Computed values

We ran r²SCAN on monoclinic KO2Sb in C2/c, No. 15 and found that its unit cell volume (16 atoms) is 300.6 Å³.
We ran r2SCAN+rVV10 on orthorhombic BaGeO7Te2 in Ama2, No. 40 and found that its unit cell volume is 627.0 Å³ and its number of atoms in the cell is 44.
We ran r²SCAN on monoclinic Hg3Te4Tl2 in C2/c, No. 15 and found that its volume of the conventional unit cell (36 atoms) is 1221 Å³.
When tetragonal AgAl8Ti2 in P4/mmm, No. 123 is calculated with vdW-DF3-opt2, the unit cell volume is 181.8 Å³, the number of formula units Z is 1 and the volume per atom is 16.53 Å³.
When Hg8Zn4Se6TeS5 in Cm is calculated with PET-MAD-S 1.6 (machine-learned potential), the cell volume V (Z = 2) is 1260 Å³.
When triclinic ClCuF5LiSr in P1, No. 1 is calculated with PBEsol, the volume of the conventional unit cell is 128.6 Å³, the number of atoms in the cell is 9 and the volume per atom is 14.29 Å³.
When hexagonal C6NbTa5 in P-6, No. 174 is calculated with SevenNet-0 (machine-learned potential), the cell volume V is 146.1 Å³, the number of atoms in the cell is 12 and the volume per atom is 12.17 Å³.
We ran r²SCAN on tetragonal In2Re2Ti3 in I4/mmm, No. 139 and found that its volume of the unit cell is 249.9 Å³, its number of formula units Z is 2 and its volume per atom is 17.85 Å³.
When kesterite copper zinc tin selenide is calculated with PET-OMat-S (machine-learned potential), the unit cell volume is 382.1 Å³ and the number of atoms in the cell is 16.
We ran r2SCAN+U+rVV10 on triclinic Ag2CeCl8Cu in P-1, No. 2 and found that its unit cell volume (12 atoms) is 288.8 Å³.
We ran MACE-MPA-0 (machine-learned potential) on orthorhombic Hg3MgO4 in Cmcm, No. 63 (remark: doubtful: it relaxed to a cell whose proportions differ from the given one's by over 8%) and found that its unit cell volume is 557.5 Å³ and its number of formula units Z is 4.
We ran MACE-MPA-0 (machine-learned potential) on NaMgAlO3 in C2/c and found that its unit cell volume (Z = 4) is 287.0 Å³.
We ran r²SCAN on UNiSb2 in P4/nmm (remark: not the ground state; doubtful) and found that its cell volume is 179.1 Å³, its number of formula units Z is 2 and its volume per atom is 22.39 Å³.
When vacancy-ordered double perovskite cesium hexaiodotellurate is calculated with HSEsol, the unit cell volume (Z = 4) is 1576 Å³ and the volume per atom is 43.77 Å³.
We ran PBEsol on rhombohedral Ag3Co2 in R-3m, No. 166 and found that its cell volume V (hexagonal axes, 15 atoms) is 214.4 Å³.
We ran PET-MAD-S 1.6 (machine-learned potential) on trigonal HgS5SeZn5 in P3m1, No. 156 and found that its unit cell volume (12 atoms) is 253.4 Å³.
When tetragonal GdGe2Mn2 in I4/mmm, No. 139 is calculated with PET-OMat-S (machine-learned potential), the cell volume V is 168.9 Å³ and the number of formula units Z is 2.
We ran r²SCAN on PrAuCd in P-62m and found that its cell volume V is 220.3 Å³, its number of atoms in the cell is 9 and its volume per atom is 24.48 Å³.
We ran PET-OMAD-S (machine-learned potential) on Hg2O in Pn-3m and found that its cell volume (Z = 2) is 131.9 Å³.
When wurtzite mercuric telluride in P6_3mc, No. 186 is calculated with Stillinger-Weber (force field), the volume of the conventional unit cell (4 atoms) is 134.8 Å³.
When trigonal Hf2N3Y in P-3m1, No. 164 is calculated with PBEsol, the unit cell volume is 72.79 Å³ and the number of atoms in the cell is 6.
When monoclinic CoRhSe4 in P2/m, No. 10 is calculated with r2SCAN+rVV10, the conventional cell volume (Z = 1) is 111.1 Å³.
When tetragonal Al4Cu2NbTi in P-4m2, No. 115 is calculated with PET-OMAD-S (machine-learned potential), the volume of the unit cell (Z = 1) is 118.1 Å³.
When MgAuGa in F-43m is calculated with r²SCAN, the volume of the conventional unit cell (12 atoms) is 237.8 Å³.